Computed values

Within DFT-PBE, alpha-cadmium diphosphide is found to have a cell volume V of 286.3 Å³, a number of atoms in the cell of 12 and a volume per atom of 23.86 Å³.
hexagonal AuIn (P6$_3$/mmc) was studied in hybrid DFT (HSE06), where its cell volume V equals 89.95 Å³, its number of formula units Z equals 2 and its volume per atom equals 22.49 Å³.
Within hybrid DFT (HSE06), tetragonal Cs$_2$MgI$_4$ (I4/mmm) is found to have a cell volume V of 659.2 Å³, a number of formula units Z of 2 and a volume per atom of 47.09 Å³.
Within DFT-PBEsol, hexagonal Laves phase zirconium dialuminide is found to have a cell volume V of 208.1 Å³ and a number of formula units Z of 4.